First-principles data

zinc-blende InSb (F-43m, No. 216) by r²SCAN+rVV10 -> unit cell volume 277.4 Å³, number of atoms in the cell 8, volume per atom 34.67 Å³
BeCdSi₂P₄ (I-4, No. 82) by r2SCAN -> unit cell volume (16 atoms) 302.4 Å³, volume per atom 18.90 Å³
Mg₃Sc₃Cu₂ (P-62m, No. 189) by PBEsol -> unit cell volume (Z = 1) 156.9 Å³
K₂SnSe₃ (P-1, No. 2) by r2SCAN -> unit cell volume 406.5 Å³, number of formula units Z 2